HfTiSe4 in Imma, (110) surface, 12.9 Å film by HSE06 -> E_vac − E_CBM 5.19 eV
InTi3N2 in P63/mmc by r²SCAN -> modulus of rigidity 119 GPa, modulus of elasticity 293 GPa
V3CrNa3S8 in R3m by r²SCAN -> magnetic moment per atom 0.53 μB/atom
MgGeSn2O6 in R3, Ga substituting for Sn (Ga(Sn)) (site 2 of 2), 1 in every 8 substituted by TASK -> total spin magnetic moment of the cell 1 μB, maximum site-projected spin moment 0.386 μB
HgZnO2 in I41/amd by LDA -> electronic DOS in a window of about ±0.2 eV centered on the Fermi energy 0.125 states/eV per atom
Al3IrCa2 in P6_3/mmc by PBEsol with spin–orbit coupling -> resistivity ρa at room temperature 42 micro-ohm cm, c-axis resistivity at room temperature 49 micro-ohm cm
Zn3Mg5O8 in P2/m, Ca substituting for Mg (Ca(Mg)) (site 2 of 3), 1 in every 10 substituted by TASK -> calculated largest eigenvalue gap in the neighborhood of the Fermi level 4.699 eV, calculated electronic gap between occupied and empty levels 4.699 eV
PdRb2H6 in Fm-3m by PBEsol0 -> VRH Poisson's ratio 0.289, polycrystalline longitudinal sound velocity 2.863 km s⁻¹, speed of sound (shear waves, polycrystal) 1.558 km s⁻¹, elastic Debye temperature θD 202.3 K
PrP5 in P2_1/m, at T = 600 K by r²SCAN -> κ_lat (a axis) 2.2 W/(m K), lattice thermal conductivity κl in the b direction 3.8 W/(m K), κL,c 3.2 W/(m K)
WSr3N4 in Pmn2_1, antisite N on the W sublattice (N(W)) by r²SCAN with HSE06 band edges -> number of unpaired electrons in the +2 charge state 1, number of unpaired electrons in the -1 charge state 0.00
Al3In4N6Sb in R3m by PET-OMAD-S (machine-learned potential) -> c11 179.0 GPa, c12 89.96 GPa, c13 68.58 GPa, c33 125.3 GPa, c44 -18.36 GPa
Pt2ZnNa2O6 in C2/m, at T = 300 K by r²SCAN -> a-axis lattice thermal conductivity of a single 100 nm grain 7.8 W/(m K), intragrain lattice thermal conductivity along b for a grain size of 100 nm 6.9 W/(m K), c-axis lattice thermal conductivity of a single 100 nm grain 2.2 W/(m K)
Ni2CoSc8 in C2/m by r²SCAN -> magnetic moment per atom 0.02 μB/atom
Sr2Cu6P5 in I4/mmm by r²SCAN -> (1/ρ)(dρ/dT) at room temperature 0.36 % per K, ρ(77 K) 6.7 micro-ohm cm, 300 K resistivity of a 8 nm line along the most conductive of the three axes 73 micro-ohm cm, current-weighted average electron MFP ⟨ℓ⟩ at room temperature 9.6 nm, τ_Drude (300 K) 14 fs, Wiedemann–Franz electronic thermal conductivity at room temperature 20 W/(m K)
FeNd4OS6 in P6_3mc by r²SCAN (remark: has imaginary modes) -> largest imaginary phonon frequency -21 cm^-1, highest lattice vibrational frequency 443 cm^-1, highest LO phonon frequency at Γ 443 cm^-1
Mg2Cs2Po3 in C2/m by r²SCAN+rVV10 shifted to the HSE06 gap -> long-wavelength refractive index 2.32, ε∞ 5.39, refractive index n (λ = 589 nm) 2.56, static electronic birefringence 0.026, Δn at 589 nm 0.085, optical absorption edge at 1 μm⁻¹ (direct transitions only) 2.30 eV
Cs2ZnSiTe4 in I-42m by r²SCAN+SOC -> calculated direct gap Eg,dir 1.847 eV
TiAuAl in F-43m by LDA -> average volume per atom 17.9 Å^3/atom
Ga2Au4Y3 in C2/m by r²SCAN -> DOS at the Fermi level (SOC included) 0.47 per eV per atom
LaSr2Ba3Te6 in C2/m by r²SCAN+rVV10 (remark: metallic, and in good metals electrons carry most of the heat) -> ratio of bulk modulus to shear modulus 1.75, longitudinal sound velocity 3.56 km s⁻¹, vt 2.03 km s⁻¹, Debye sound velocity vD 2.25 km s⁻¹, Debye temperature 198 K, κ_min 0.37 W/(m K)
AlMg2AgSe4 in I-42m, migration of the Ag interstitial, ion charge: 1, path: the easiest by r²SCAN+rVV10 on a learned potential's paths -> migration barrier 0.13 eV
TiZrGe in P-62m by GGA-PBEsol -> c33 195.1 GPa, c44 102.7 GPa, VRH Poisson's ratio 0.252, polycrystalline longitudinal sound velocity 6.176 km s⁻¹, speed of sound (shear waves, polycrystal) 3.554 km s⁻¹, elastic Debye temperature θD 451.4 K
C26H22CuN4O10 in P-1 by r²SCAN+rVV10 -> closest Cu–O contact distance 1.99 Å
ThCu2Ca2S5 in C2/m by r²SCAN -> barycentre of the filled part of the S 3p band referenced to the valence band edge Ev -3.09 eV